First-principles data

With HSE06, we obtain for Lu2TaNbN4O2 (space group Pm) (remark: doubtful) a reciprocal of the direction-averaged inverse hole effective mass of 1.314 m_e. With r2SCAN+U, we obtain for NaCoCrF6 (space group P-31c) a volume per atom of 12.6 Å3/atom. Calculations on Y4CoGa3 (space group Pmm2) with r²SCAN yield a Co atomic magnetic moment μ(Co) of 1.60 μ_B. With PBEsol with spin–orbit coupling, we obtain for Sr3Ir4Ga4 (space group I-43m) a ħω_max of 34 meV. Calculations on V_{Ba} in Ba2MgAs2 (space group Cmc2_1) (on the 4a site, fractional coordinates 0, 0.04, 0) with r2SCAN+rVV10 with HSE06 band edges yield a trap level E_t − E_v (-/2-) of 0.24 eV and a trap depth E_c − E_t (-/2-) of 1.22 eV. Calculations on amorphous Zr50Ti33Bi17 oxide with r2SCAN+rVV10 (remark: a learned potential made the glass; this method failed its lab check; its conductivities tend to be low) yield a thermal conductivity (Allen-Feldman, 300 K) of 0.922 W/(m·K) and a thermal diffusivity κ/(ρc) at 300 K of 0.372 mm²/s. Calculations on the 119Sn Mössbauer parameters of SrMg3Sn2 (space group C2/m) with r²SCAN yield a mean isomer shift δ with respect to CaSnO3 or SnO2 of 1.94 mm/s. With r²SCAN, we obtain for BaCuGe (space group P2_13) a computed bandgap energy of 0.00 eV. With r²SCAN, we obtain for La2MgZn3In4 (space group P-4m2) a ⟨q_Bader⟩(La) of 1.44 e, a ⟨q_Bader⟩(Mg) of 1.45 e, a ⟨q_Bader⟩(Zn) of -0.43 e and a ⟨q_Bader⟩(In) of -0.76 e. With r2SCAN+rVV10, we obtain for Li2CdGeBr6 (space group R3) a volume per atom of 25.6 Å3/atom. Calculations on the 193Ir Mössbauer spectrum of Ti2IrZn5 (space group Pbam) with r²SCAN yield an Ir isomer shift relative to Ir metal of 1.42 mm/s. Calculations on In4Te3 (space group Pnnm) with r2SCAN with spin–orbit coupling (remark: The undoped crystal's own electrons and holes change the coefficient by 10 μV/K or more up to 10¹⁸ per cm³ at 600 K and up to 10¹⁹ at 900 K, and the second set's often at heavier doping and lower temperature too. Those values, of which some even have their sign reversed, hang on the gap, and on giving electrons and holes the same relaxation time. r2SCAN usually makes a gap too narrow. HSE06 gives these bands a gap of 0.44 eV) yield an a-axis electrical conductivity per relaxation time σ/τ of the undoped material at 300 K of 0.0020 ×10¹⁸ per Ω m s, an a-axis electrical conductivity per relaxation time σ/τ of the undoped material at 600 K of 0.12 ×10¹⁸ per Ω m s, an a-axis electrical conductivity per relaxation time σ/τ of the undoped material at 900 K of 0.71 ×10¹⁸ per Ω m s, an intrinsic σ/τ along b at 300 K of 0.0040 ×10¹⁸ per Ω m s, an intrinsic σ/τ along b at 600 K of 0.20 ×10¹⁸ per Ω m s and an intrinsic σ/τ along b at 900 K of 0.96 ×10¹⁸ per Ω m s. With HSE06 with spin–orbit coupling, we obtain for negative charge carriers (e⁻) in Bi4In2S9 (space group P-3c1) a thermoelectric power at 600 K and a carrier density of 1e+18 cm⁻³ of -471 μV K⁻¹, a thermoelectric power at 600 K and a carrier density of 1e+19 cm⁻³ of -278 μV K⁻¹, a thermoelectric power at 600 K and a carrier density of 1e+20 cm⁻³ of -121 μV K⁻¹ and a thermoelectric power at 600 K and a carrier density of 1e+21 cm⁻³ of -60 μV K⁻¹. Calculations on Mg8In2Bi (space group C2/m) with r²SCAN yield a DOS at the Fermi level of 0.42 per eV per atom. Calculations on CsTlMnBr4 (space group P21/m) with r2SCAN+U+rVV10 yield a volume per atom of 34.9 Å3/atom. With r2SCAN with HSE06 band edges, we obtain for K_{Ba} in BaSi2O5 (space group C2/c) (Wyckoff position 8f (0.16, 0.45, 0.44)) (remark: further charges may be stable) a zero-phonon line (ZPL) for electron capture at q = 0 of 4.78 eV, a lattice relaxation energy for electron capture by the 0 charge state of 1.47 eV, a ⟨ħω⟩ (e⁻ capture, initial q = 0) of 80 meV, a classical barrier for nonradiative electron capture in the 0 charge state of 1.88 eV, an emission maximum assuming radiative electron capture by a center of charge 0 of 3.32 eV and a PL FWHM (300 K, electron capture, initial charge 0) of 0.84 eV.